Q: What does GGA-PBEsol give for tetragonal MgCd4Sr in #123?
A: The volume of the unit cell is 143.2 Å³ and the number of formula units Z is 1.

Q: What does GGA-PBEsol give for Li2Ag2TiSe4 in C222?
A: The volume of the unit cell (Z = 2) is 449.3 Å³.

Task: estimate the GGA-PBEsol result for monoclinic Zr3Sc6S2O in #12.
Answer: volume of the unit cell (Z = 2) 471.7 Å³

Q: What does r²SCAN give for monoclinic Al3Y5C4 in #12?
A: The volume of the unit cell (24 atoms) is 442.3 Å³.

Task: estimate the MACE-MPA-0 (machine-learned potential) result for orthorhombic Tl2Ba2O5 in #46.
Answer: volume of the unit cell 682.4 Å³ and number of formula units Z 4

Task: estimate the r2SCAN+U+rVV10 result for Cu(BF4)2 in C2/m.
Answer: volume of the unit cell (Z = 2) 250.1 Å³

Task: estimate the r²SCAN result for rhombohedral MoLu6O12.
Answer: volume of the unit cell (hexagonal axes) 731.5 Å³ and number of atoms in the cell 57

Q: What does MS-PBEl give for tetragonal PdPtTi2 in #123?
A: The volume of the unit cell is 60.89 Å³ and the number of atoms in the cell is 4.

Q: What does r²SCAN give for orthorhombic SnZr3S in #62?
A: The volume of the unit cell (Z = 4) is 415.4 Å³.

Q: What does r2SCAN+rVV10 give for tetragonal BiKTe in #129?
A: The volume of the unit cell is 221.8 Å³ and the number of atoms in the cell is 6.

Q: What does LAK give for YSbO3 in R3m?
A: The volume of the unit cell (hexagonal axes) is 271.8 Å³ and the number of atoms in the cell is 15.

Task: estimate the r²SCAN result for orthorhombic AlGa in #63.
Answer: volume of the unit cell 134.2 Å³, number of formula units Z 4 and volume per atom 16.77 Å³